Computed values

Ba$_{2}$Sr$_{5}$B$_{4}$S$_{13}$ (C2/c, monoclinic) | r²SCAN | B$_{0}$: 38 GPa
K$_{3}$NaNp$_{3}$Se$_{8}$ (R$\bar{3}$m, rhombohedral) | r²SCAN+rVV10 | saturation magnetisation μ_0M_s: 0.076 T
C$_{13}$H$_{9}$F$_{2}$NO (P$\bar{1}$, triclinic) | r²SCAN+rVV10 | energy separation between the two highest valence bands: 0.00 eV
dichromium carbide (Pbcn, orthorhombic) | r²SCAN | B$_{0}$: 140 GPa
Ti$_{2}$Co$_{2}$Pt (Cmcm, orthorhombic) | r²SCAN | magnitude of C$_{Q}$(Co): 23.3 MHz | highest NQR transition frequency for Co: 4.73 MHz
Sn$_{4}$PbHgSe$_{6}$ (C2/m, monoclinic) | MACE-MPA-0 (machine-learned potential) | formation energy: -0.40 eV per atom
ScHOSe (P2$_{1}$/m, monoclinic) | PBEsol | lowest zone-centre optic mode frequency (negative when imaginary): 96.38 cm-1 | ε$_{∞}$ (isotropic average): 7.203 | static refractive index n(0) averaged over directions: 2.684
LaAgSeS (R$\bar{3}$m, rhombohedral), conduction electrons | r²SCAN with spin–orbit coupling | maximum PF/τ at room temperature with a Seebeck coefficient of at least 100 μV/K in magnitude: 2.7 ×10¹⁰ W/(m K² s) | maximum PF/τ at 600 K with a Seebeck coefficient of at least 100 μV/K in magnitude: 10 ×10¹⁰ W/(m K² s)
Nb$_{12}$MoO$_{33}$ (P1, triclinic) | r²SCAN | frequency of the strongest Raman-active phonon: 575 cm-1 | % of total integrated Raman intensity in the dominant peak: 15 | Raman scattering efficiency S of the strongest mode: 830 ×10⁻⁹ per cm per sr | Raman scattering efficiency dS/dΩ summed over all modes: 5700 ×10⁻⁹ per cm per sr | mean optical dielectric constant: 5.12
Cs$_{4}$CeY$_{3}$S$_{8}$ (R$\bar{3}$m, rhombohedral) | HSE06 | calculated energy band gap: 2.67 eV
Zr$_{2}$Ni$_{2}$Si (Immm, orthorhombic) | PET-OMat-S (machine-learned potential) | lowest zone-centre optic mode frequency (negative when imaginary): 141.6 cm-1
LaPS (Pnma, orthorhombic) | r²SCAN | Bader volume averaged over La sites: 20.0 Å3 | Bader volume averaged over P sites: 23.0 Å3 | Bader volume averaged over S sites: 25.9 Å3
CaZn$_{2}$WN$_{4}$ (Pmn2$_{1}$, orthorhombic) | r²SCAN | shear modulus of elasticity: 49.3 GPa | E: 131 GPa | lateral contraction ratio ν: 0.33 | density: 6.33 g/cm3 | bulk modulus under hydrostatic loading: 128 GPa | elastic anisotropy (universal index): 0.39
C15 LuRh$_{2}$ (Fd$\bar{3}$m, cubic), neutral N interstitial, 24-atom simulation cell | HISS | mean density of states in a window of roughly ±0.4 eV centred on E$_{F}$: 0.528 states/eV per atom
CuFeCl$_{4}$ (P$\bar{4}$2c, tetragonal) | r²SCAN+U+rVV10 | effective mass of electrons: 11.00 m₀
Ba$_{2}$Zn$_{7}$F$_{18}$ (P$\bar{1}$, triclinic) | r²SCAN | distance to the convex hull: 0.0 meV per atom | cohesion energy: 4.09 eV per atom | density: 5.23 g/cm3
In$_{5}$GaP$_{5}$As (P3m1, trigonal) | GFN1-xTB (tight binding) | atomic volume: 26.0 A^3/atom
YbMnF$_{7}$ (P2$_{1}$, monoclinic) | r²SCAN+U shifted to the HSE06 gap | zero-frequency electronic refractive index: 1.57 | electronic contribution to the dielectric constant: 2.45 | n(589 nm): 1.58 | Δn (long-wavelength limit): 0.026 | refractive-index anisotropy at 589 nm: 0.027 | Abbe number V$_{d}$: 58
ordered Mg$_{0.25}$Cd$_{0.75}$Se (P$\bar{4}$3m, cubic), interstitial Se | HSE06 | charge-state transition level (+2/+1) referenced to the VBM: 0.13 eV | charge-state transition level (+2/+1) under the CBM: 1.91 eV | charge-state transition level (+1/0) referenced to the VBM: 0.42 eV | charge-state transition level (+1/0) under the CBM: 1.62 eV
Ca$_{3}$EuBr$_{8}$ (R$\bar{3}$m, rhombohedral) | r²SCAN+rVV10 | total magnetic moment per atom: 0.58 μB/atom
Li$_{3}$Cd$_{2}$AuO$_{6}$ (C2/m, monoclinic) | HSE06 | calculated energy band gap: 3.00 eV
AgCuF$_{3}$ (P$\bar{1}$, triclinic) | r²SCAN | total magnetic moment per atom: 0.00 μB/atom
Ba$_{4}$Co$_{6}$F$_{19}$ (C2, monoclinic), absolute temperature 300 K | r²SCAN+U | intragrain lattice thermal conductivity along a for a grain size of 100 nm: 1.6 W/m-K | κ$_{L}$ ∥ b (within one 100 nm grain): 1.4 W/m-K | lattice thermal conductivity along the c axis within a single 100 nm grain: 1.6 W/m-K
SrZnAs$_{2}$O$_{7}$ (P2$_{1}$/c, monoclinic), p-type transport | r²SCAN with spin–orbit coupling (remark: The holes are so heavy that they may hop rather than move in bands, which the calculation assumes) | Seebeck coefficient at 600 K and a carrier concentration of 1e+18 cm⁻³: 807 uV/K | Seebeck coefficient at 600 K and a carrier concentration of 1e+19 cm⁻³: 608 uV/K | Seebeck coefficient at 600 K and a carrier concentration of 1e+20 cm⁻³: 410 uV/K | Seebeck coefficient at 600 K and a carrier concentration of 1e+21 cm⁻³: 211 uV/K